Simulation summary

formula  space group  case  functional  plasma energy of the free electrons [eV]
trigonal CaMg3CdB  P-3m1, no. 164  -  r2SCAN, from the optical spectrum  4.73
rhombohedral Li3Cu2P2  R-3m, no. 166  -  r2SCAN, from the optical spectrum  4.43
rhombohedral Li4H3  R3m, no. 160  -  r2SCAN, from the optical spectrum  3.08
MgPt2Al2  P-3m1  wavelength: 633, thickness: 10  PBEsol, from the optical spectrum  6.31